Calculated properties

La3In4 (Cmcm) by r2SCAN meta-GGA => reflectance at 450 nm 48 %, reflectance at 550 nm 53 %, reflectance at 633 nm 55 %, reflectance at 650 nm 55 %
Sr2CaZn2 (P4/mbm) by r2SCAN meta-GGA => reflectance at 450 nm 73 %, reflectance at 550 nm 71 %, reflectance at 633 nm 76 %, reflectance at 650 nm 76 %
La2ZnAl (Fm-3m) by r2SCAN meta-GGA => reflectance at 450 nm 64 %, reflectance at 550 nm 60 %, reflectance at 633 nm 58 %, reflectance at 650 nm 58 %
CaRhAl (Pnma) by r2SCAN meta-GGA => reflectance at 450 nm 59 %, reflectance at 550 nm 61 %, reflectance at 633 nm 60 %, reflectance at 650 nm 58 %
BiSn5Te4 (I4/mmm) by r2SCAN+rVV10 => reflectance at 450 nm 76 %, reflectance at 550 nm 74 %, reflectance at 633 nm 78 %, reflectance at 650 nm 78 %
InHfS2 (R-3m) by r2SCAN meta-GGA => reflectance at 450 nm 36 %, reflectance at 550 nm 26 %, reflectance at 633 nm 50 %, reflectance at 650 nm 53 %
BaLa3Au4 (Pm) by r2SCAN meta-GGA => reflectance at 450 nm 33 %, reflectance at 550 nm 55 %, reflectance at 633 nm 60 %, reflectance at 650 nm 61 %
Ca2AgAu7 (P-4m2) by r2SCAN meta-GGA => reflectance at 450 nm 39 %, reflectance at 550 nm 52 %, reflectance at 633 nm 58 %, reflectance at 650 nm 60 %